Simulation summary

| Formula | Symmetry | Method | Remark | Result |
|---|---|---|---|---|
| fcc hafnium | - | LAK | - | volume of the unit cell 94.51 Å³; number of atoms in the cell 4 |
| ordered CoGe0.25Si0.75 | P21, no. 4 | SevenNet-l3i5 (machine-learned potential) | - | volume of the unit cell 180.6 Å³; number of atoms in the cell 16; volume per atom 11.29 Å³ |
| SrPdAs | P63/mmc, no. 194 | r²SCAN | - | unit cell volume (Z = 2) 142.3 Å³ |
| Ta4GaAlC2 | P-6m2 | PET-OMat-S (machine-learned potential) | - | unit-cell volume 116.0 Å³; number of formula units Z 1 |
| RbNa2As | Fm-3m, no. 225 | PET-MAD-S 1.6 (machine-learned potential) | - | unit cell volume 423.3 Å³; number of formula units Z 4; volume per atom 26.45 Å³ |
| Cu2PbSeS2 | Cc, no. 9 | SOGGA | - | volume of the unit cell 512.2 Å³; number of atoms in the cell 24 |
| MgRh2B2 | I4/mmm | DFT-LDA | - | unit cell volume 112.7 Å³; number of atoms in the cell 10 |
| Y6AsSb5 | C2/m, no. 12 | SevenNet-l3i5 (machine-learned potential) | - | unit cell volume 699.3 Å³; number of atoms in the cell 24 |
| gallium sesquisulfide (Ga2S3) | R-3, no. 148 | PET-OMat-S (machine-learned potential) | - | unit-cell volume (hexagonal axes, 30 atoms) 583.7 Å³; volume per atom 19.46 Å³ |
| Cs2NaGdHF5 | P3m1, no. 156 | r²SCAN | - | unit-cell volume 568.5 Å³; number of formula units Z 3 |
| Na5Sn2 | R-3m, no. 166 | rev-vdW-DF2 | - | unit-cell volume (hexagonal axes) 568.1 Å³; number of formula units Z 3 |
| MnNiZn6 | Fm-3m, no. 225 | GGA-PBEsol | not the ground state | unit cell volume 408.6 Å³; number of formula units Z 4 |
| strontium bromide (SrBr2) | P42/mnm, no. 136 | r²SCAN | - | unit-cell volume 236.1 Å³; number of atoms in the cell 6; volume per atom 39.35 Å³ |
| C8H24Cl2AgN4O8 | P-1, no. 2 | r2SCAN+rVV10 | - | unit cell volume (Z = 1) 414.0 Å³; volume per atom 8.808 Å³ |
| manganese monoxide (MnO) | P42/mmc, no. 131 | r²SCAN | not the ground state | unit cell volume (4 atoms) 47.25 Å³ |
| ordered TiSSe0.5Te0.5 | P3m1, no. 156 | r2SCAN+rVV10 | - | volume of the unit cell 130.8 Å³; number of atoms in the cell 6 |
| SrAgPdGe2 | I-4m2, no. 119 | PET-MAD-S 1.6 (machine-learned potential) | - | unit-cell volume (Z = 2) 204.2 Å³ |
| Ba2NCl | R-3m | r²SCAN | - | volume of the unit cell (hexagonal axes) 332.9 Å³; number of formula units Z 3 |
| CuTe | Fm-3m | r2SCAN+D3(BJ) | - | cell volume 159.1 Å³; number of atoms in the cell 8; volume per atom 19.88 Å³ |
| ordered ZnS0.5Se0.25Te0.25 | Aem2, no. 39 | GGA-PBEsol | doubtful: it relaxed to a cell whose proportions differ from the given one's by over 8% | unit cell volume (32 atoms) 703.5 Å³ |
| SrAu3Ga | I4mm, no. 107 | MACE-MPA-0 (machine-learned potential) | - | cell volume V (10 atoms) 230.6 Å³ |
| YIn3 | P63/mmc, no. 194 | r2SCAN+SOC | - | conventional cell volume 197.4 Å³; number of atoms in the cell 8 |
| Sr2Ca2Mg2Sb3As | Cm, no. 8 | GGA-PBEsol | - | unit cell volume 591.9 Å³; number of formula units Z 2 |
| Cu5IrCl12 | C2/m, no. 12 | r2SCAN+U+rVV10 | - | cell volume (36 atoms) 744.8 Å³ |
| CsAgBr3 | I4/mcm | r²SCAN | - | volume of the unit cell (Z = 4) 648.4 Å³ |
| Te | Pm-3m | r²SCAN | - | conventional cell volume 32.19 Å³; number of atoms in the cell 1 |
| Ca3Al3Sn2NbO14 | P321, no. 150 | GGA-PBEsol | - | cell volume V (Z = 1) 290.6 Å³ |
| CaAu2P | Cm, no. 8 | rev-vdW-DF2 | - | unit cell volume (Z = 2) 173.9 Å³ |
| K2Ag2SeTe | P4mm | r²SCAN | - | unit-cell volume 168.9 Å³; number of atoms in the cell 6 |
| Sr12Pd6Bi | Im-3, no. 204 | r²SCAN | - | unit cell volume 1316 Å³; number of formula units Z 2 |
| AgBaBi | P-6m2, no. 187 | PET-MAD-S 1.6 (machine-learned potential) | - | unit cell volume 101.2 Å³; number of atoms in the cell 3; volume per atom 33.73 Å³ |
| LaAg2Au2In | Imm2, no. 44 | GGA-PBEsol | - | unit-cell volume 245.5 Å³; number of formula units Z 2; volume per atom 20.46 Å³ |